Simulation summary

Within HSE06, Mo(110) contact on 4H-SiC(0001) with C replaced by S at the interface (1.22×10¹⁴ per cm²) (remark: the reference site may not be converged; a lone dopant may differ; an idealized interface; the same calculation in r2SCAN failed its lab check on Si and Ge) is found to have a segregation energy (from the interior of 4H-SiC) of -4.09 eV.
Within r2SCAN, La substituting for Ti at the interface between C49-TiSi2(010) and Si0.5Ge0.5(001) (1.62×10¹⁴ per cm²) (remark: a lone dopant may differ; an idealized interface; this method failed its lab check) is found to have a segregation energy (from the interior of C49-TiSi2) of -3.54 eV and a shift of the electron barrier (doped less clean) of -0.06 eV.
Within HSE06, P in place of Si at the interface of C49-TiSi2(010) on Si(001) (1.69×10¹⁴ per cm²) (remark: the contact is strongly strained; the reference site may not be converged; an idealized interface; the same calculation in r2SCAN failed its lab check) is found to have a segregation energy (from the interior of Si) of -1.73 eV, a segregation energy (from the interior of C49-TiSi2) of -1.06 eV and a partition energy (inside C49-TiSi2 less inside Si) of -0.67 eV.
Ni in place of Ti at the interface of C49-TiSi2(021) on Si(110) (1.19×10¹⁴ per cm²) was studied in r2SCAN (remark: another sort of site lies lower; a nearly equal site gives another shift; the contact is strongly strained; an idealized interface; this method failed its lab check), where its segregation energy (from the interior of C49-TiSi2) equals -1.23 eV.
Within r2SCAN, oxygen interstitial at the NiSi(212)/Si(001) interface (1.69×10¹⁴ per cm²) (remark: another sort of site lies lower; the contact is strongly strained; an idealized interface; this method failed its lab check) is found to have a segregation energy (from the interior of Si) of -0.80 eV, a segregation energy (from the interior of NiSi) of -3.25 eV and a partition energy (inside NiSi less inside Si) of 2.44 eV.
Within HSE06, O in place of P at the interface of Au(001) on InP(001) (1.43×10¹⁴ per cm²) (remark: an idealized interface; the same calculation in r2SCAN failed its lab check on Si and Ge) is found to have a segregation energy (from the interior of InP) of -0.69 eV and a shift of the electron barrier (doped less clean) of -0.21 eV.
SiO2/Si(001) abrupt interface with Ti substituted for Si (1.69×10¹⁴ per cm²) was studied in HSE06 (remark: another sort of site lies lower; an idealized interface; this method failed its lab check), where its segregation energy (from the interior of Si) equals -3.00 eV and its potential step from the dopant (rise of SiO2's bands against Si's) equals -0.03 eV.
selenium replacing germanium or silicon at the interface of Ti5Si3(0001) on Si0.5Ge0.5(111) (1.88×10¹⁴ per cm²) was studied in r2SCAN (remark: another sort of site lies lower; the contact is strongly strained; a lone dopant may differ; an idealized interface; this method failed its lab check), where its segregation energy (from the interior of Si0.5Ge0.5) equals -2.50 eV, its segregation energy (from the interior of Ti5Si3) equals -0.71 eV and its partition energy (inside Ti5Si3 less inside Si0.5Ge0.5) equals -1.79 eV.